Compound  Symmetry  Case  Method  Result
Ac1 Cs2 Pu1 S4  P2/m  -  r2SCAN+rVV10 shifted to the HSE06 gap  long-wavelength refractive index 2.08; optical dielectric constant 4.34; real part of the complex refractive index at 589 nm 2.17; long-wavelength Δn 0.115; refractive-index anisotropy at 589 nm 0.161; absorption threshold for vertical transitions at α = 1 μm⁻¹ 2.75 eV
La2 Ni2 Te1  P-6m2  -  r2SCAN+rVV10  shear modulus 17 GPa; Young's modulus 47 GPa
hexagonal WN(10-10)/SiC(110) (F-43m) interface  -  -  r2SCAN+rVV10  shortest nearest-neighbor distance across the interface 1.46 Å; interfacial dipole 0.12 eV
Ge2 Pt1 Rh1  Pmn21  -  r2SCAN  Rh-site V_zz 3.43 ×10²¹ V/m²
ZrI2Br  Cmcm  -  r2SCAN+rVV10  maximum ρλ over the transport axes 765 ×10⁻¹⁶ Ω m²
CaLa2Cu2O6  I4/mmm  -  r2SCAN shifted to the HSE06 gap  ordinary-ray index of refraction at a wavelength of 589 nm 2.59; refractive index along the c axis at 589 nm 2.11
Gd7YO12  I212121  -  r2SCAN  elastic stiffness constant C44 67.4 GPa; elastic stiffness constant C55 67.5 GPa; elastic stiffness constant C66 67.9 GPa
rock-salt LiI(110)/orthorhombic Si2CN4(100) interface  -  -  r2SCAN+rVV10  interface separation energy 0.49 J/m^2; shortest nearest-neighbor distance across the interface 1.98 Å; interfacial dipole -0.21 eV
Ce2 Cl2 O11 Te4  P-1  -  r2SCAN  ⟨V_Bader⟩(Ce) 15.7 Å³; ⟨V_Bader⟩(Te) 20.5 Å³; ⟨V_Bader⟩(Cl) 33.0 Å³; ⟨V_Bader⟩(O) 16.6 Å³
Al1 Cs1 O4 Si1  Pna21  300 K  r2SCAN  frequency below which phonons contribute 50% of κ_L 164 cm^-1; frequency below which phonons contribute 90% of κ_L 512 cm^-1
Sr3In4Ge2  C2/m  (110) surface, 17.2 Å film  SG4  N(E) within ~0.2 eV of E_F 0.226 states/eV per atom
Ru3 Sc5  P63/mcm  99Ru Mössbauer spectrum  r2SCAN  δ(Ru) relative to metallic Ru 0.15 mm/s; quadrupole coupling eQV_zz at the Ru site -0.85 mm/s; Ru-site V_zz -11.0 ×10²¹ V/m²; Ru-site field-gradient asymmetry parameter 0.06
Ca1 Cl6 Pb1 Zn1  P-31c  -  r2SCAN+rVV10  Ca-site V_zz 0.96 ×10²¹ V/m²; Ca-site field-gradient asymmetry parameter 0.00; Ca quadrupolar coupling constant C_Q (absolute value) 0.946 MHz; highest Ca NQR frequency 0.203 MHz; Pb-site V_zz 0.22 ×10²¹ V/m²; Pb-site field-gradient asymmetry parameter 0.00
Co1 Ga2 La1  Cmcm  -  r2SCAN  elastic stiffness constant C44 43.1 GPa; elastic stiffness constant C55 72.8 GPa; elastic stiffness constant C66 19.8 GPa
Ba1 Ge3 Mg4  P4/mmm  -  r2SCAN  percentage change in lattice constant a for a volume change of 1% 0.32; relative change in cell parameter c (%) for a relative volume change of 1% 0.36
Cr1 K4 O4  P-1  -  HSE06  theoretical band gap E_g 3.0 eV